At the r2SCAN level, Ca(BF4)3 (space group P63/m) (remark: without LO-TO splitting) shows a highest zone-center phonon frequency of 1024 cm-1.
At the HSE06 level, Ti3HfO (space group Pm-3m) (remark: without LO-TO splitting) shows a highest zone-center phonon frequency of 490 cm-1.
At the r2SCAN level, HgZn$_{5}$S$_{6}$ (space group C222) (remark: without LO-TO splitting) shows a highest zone-center phonon frequency of 329 cm-1.
According to r2SCAN, Sr$_{2}$AuScO$_{6}$ (space group Fm$\bar{3}$m) (remark: has imaginary modes; without LO-TO splitting) has a highest zone-center phonon frequency of 794 cm-1.
According to r2SCAN+rVV10, V$_{2}$Mo$_{2}$O$_{11}$ (space group R$\bar{3}$m) (remark: has imaginary modes; without LO-TO splitting) has a highest zone-center phonon frequency of 1028 cm-1.
According to r2SCAN+U, ZnFeRhO$_{4}$ (space group Imma) (remark: without LO-TO splitting) has a highest zone-center phonon frequency of 642 cm-1.
According to EAM (force field), Pd$_{5}$Ag$_{4}$ (space group I4/mmm) (remark: without LO-TO splitting) has a highest zone-center phonon frequency of 175 cm-1.
At the r2SCAN+U level, CaVF$_{4}$ (space group C2/c) (remark: without LO-TO splitting) shows a highest zone-center phonon frequency of 517 cm-1.
At the SevenNet-l3i5 (machine-learned potential) level, scandium niobate (ScNbO$_{4}$) (space group I4$_{1}$/a) (remark: without LO-TO splitting) shows a highest zone-center phonon frequency of 752 cm-1.
According to r2SCAN+U, CrTa$_{3}$(PO$_{4}$)$_{6}$ (space group R3) (remark: without LO-TO splitting) has a highest zone-center phonon frequency of 1302 cm-1.
At the r2SCAN+rVV10 level, Cs$_{4}$Fe$_{2}$S$_{5}$ (space group P$\bar{1}$) (remark: without LO-TO splitting) shows a highest zone-center phonon frequency of 376 cm-1.
At the PET-OMat-S (machine-learned potential) level, TiZrBi (space group P4/nmm) (remark: without LO-TO splitting) shows a highest zone-center phonon frequency of 210 cm-1.
At the MACE-MPA-0+D3(BJ) (machine-learned potential) level, carbon diselenide (CSe$_{2}$) (space group Pa$\bar{3}$) (remark: without LO-TO splitting) shows a highest zone-center phonon frequency of 1130 cm-1.
According to HSE06, A15 V3Pt (space group Pm-3n) (+2.4% biaxial strain in the (001) plane) (remark: without LO-TO splitting) has a highest zone-center phonon frequency of 293 cm-1.
According to vdW-DF2, Sn2ZrSe6 (space group R-3) (remark: without LO-TO splitting) has a highest zone-center phonon frequency of 199 cm-1.
According to PBEsol, CuPt-ordered InP$_{0.5}$As$_{0.5}$ (space group R3m) (remark: without LO-TO splitting) has a highest zone-center phonon frequency of 301 cm-1.